r²SCAN+U run on BaSr2CrF8 [P-1] finished: Curie point temperature = 1.3 K, MFA critical temperature Tc = 6.6 K, Curie-Weiss temperature θCW = 6.6 K, magnon bandwidth = 1.7 meV, spin-wave stiffness constant D = 0.58 meV Å², exchange stiffness constant = 0.00 pJ/m
DFT-r2SCAN run on Pm3AgO6 [P-1] finished: mean atomic volume = 14.7 Å³ per atom
DFT-r2SCAN run on Sc3Ir4Sn [R-3m] finished: reflectivity (450 nm) = 39 %, reflectivity (550 nm) = 47 %, reflectivity (633 nm) = 49 %, reflectivity (650 nm) = 51 %
DFT-r2SCAN run on Y2Sc2Ge2O [I4/mmm], non-spin-polarized finished: mass density = 5.15 g/cm3, cohesive energy (E_coh) = 5.47 eV per atom, electronic DOS g(EF) = 1.171 per eV per atom
r²SCAN+rVV10 run on MgS [P63/m] finished: energy spacing of the two uppermost valence bands = 0.00 eV
r²SCAN and r²SCAN+rVV10 run on TlSmP2Se6 [P21] finished: static dielectric constant = 12.4
MS-B86bl run on AuNi3 [Pm-3m], on the lattice of AuCu3 finished: net spin moment = 0.55 μB per atom; vs measured: unstrained Ni0.75Au0.25 (alloy, Fm-3m): saturation moment per atom 0.32 μB (quenched solid solution, from saturation magnetisation extrapolated to 0 K)
r²SCAN+rVV10 run on C6H4BrNO [P21/c] finished: effective mass of electrons = 12.00 mₑ
r²SCAN with HSE06 band edges run on Ag2Al2TeS3 [C2], N on S's site, site 2b at 0 0.74 0.5 finished: trap level Et − Ev (0/-1) = 0.22 eV, trap depth Ec − Et (0/-1) = 2.38 eV
DFT-HSE06 run on Rb2Bi2(SeO3)3F2 [Cm] finished: computed lowest direct bandgap = 4.55 eV, computed band gap with SOC = 3.82 eV, computed minimum vertical band gap in the presence of SOC = 3.86 eV
DFT-r2SCAN run on Cu7Si [Fm-3m], [110] axis strained uniaxially by +0.5% finished: electronic density of states near the Fermi level (within about 0.2 eV) = 0.255 states/eV per atom, strain energy = 0.153 meV per atom, stress along the uniaxial loading direction (positive for tension) = 0.843 GPa
DFT-r2SCAN run on TiTaCrRh [P4mm] finished: unscreened intraband plasma energy = 2.87 eV, unscreened plasma energy (minimum over polarisation directions) = 2.27 eV, lowest volume plasmon energy Ep = 14.13 eV, absorptance averaged over the solar spectrum in the opaque limit = 39 %, light transmittance τv of a 10 nm layer = 15 %, width of the photon-energy range with hyperbolic dispersion = 0.00 eV
DFT-r2SCAN run on AcCrOTe2 [C2/m] finished: minimum chromium–oxygen bond distance d_min = 2.06 Å, minimum actinium–oxygen bond distance d_min = 2.52 Å, minimum chromium–tellurium bond distance d_min = 2.75 Å
DFT-r2SCAN run on Cu2Cr3SnS8 [R-3m] finished: worst-axis resistivity scaling figure of merit ρ0 × λ = 139 ×10⁻¹⁶ Ω m²
r²SCAN+rVV10 run on VSe2 [R-3m] finished: orbital-resolved DOS at EF for V 3d (eV⁻¹ per V atom) = 1.06, orbital-resolved DOS at EF for Se 4p (eV⁻¹ per Se atom) = 0.13
DFT-r2SCAN run on MoMnCo2 [Fm-3m] finished: plasma energy = 3.40 eV, square root of the mean-square Fermi velocity = 4.34 ×10⁵ m/s, ρ0λ product = 18.8 ×10⁻¹⁶ Ω m², spin polarization of the current = 12 %
DFT-r2SCAN run on Mg3Ti2Al18 (111) [Fd-3m], top layer Mg, then 3 Al and, on the other side, top layer 3 Al, then 3 Al and 6 Al finished: surface energy averaged over both terminations = 1.16 J m⁻², half the trace of the mean surface stress tensor (tensile positive) = 1.8 N/m
DFT-r2SCAN run on Nb14IrPt [Cmmm] finished: plasma energy = 5.14 eV, square root of the mean-square Fermi velocity = 4.67 ×10⁵ m/s, ρ0λ product = 9.52 ×10⁻¹⁶ Ω m², smallest principal plasma frequency = 4.55 eV, maximum plasma energy ħω_p = 5.78 eV, electrical resistivity times electron mean free path (ρ·λ) for transport along the best axis = 7.75 ×10⁻¹⁶ Ω m²
DFT-HSE06 run on HfCrAl [Amm2] finished: computed bandgap = 0.00 eV
DFT-r2SCAN run on Rh2Pd2Pt3 [C2/m] finished: MFA critical temperature Tc = 533 K, Curie-Weiss temperature θCW = 496 K, magnon bandwidth = 841 meV
r²SCAN, for the best-conducting or the mean polarisation run on Pa2Fe3Co [Cmcm], wavelength: 633, thickness: 10 (remark: above a zero of ε1 at 0.30 eV that is too damped to count) finished: first plasmon energy Ep (best-conducting or mean polarisation) = 15.73 eV
DFT-r2SCAN run on LiCdCo2Mn4S8 [P-42m] finished: net spin moment = 0.81 μB per atom
r²SCAN+U run on BiMnGaO5 [Pbam] finished: net spin moment = 0.00 μB per atom
DFT-r2SCAN run on CuHg2BS4 [I-4] finished: stiffness coefficient c11 = 113 GPa, stiffness coefficient c12 = 69.6 GPa, stiffness coefficient c13 = 67.7 GPa, stiffness coefficient c33 = 96.4 GPa, stiffness coefficient c44 = 39.0 GPa, stiffness coefficient c66 = 39.6 GPa